DFT results

Task: estimate the DFT (PBE) result for Zn2HfZrO6 (R3, #146) (remark: doubtful: it includes the strain energy of another functional's geometry).
Answer: enthalpy of mixing ΔH_mix from the R3c end members ZnZrO3 and ZnHfO3 0.282 meV per atom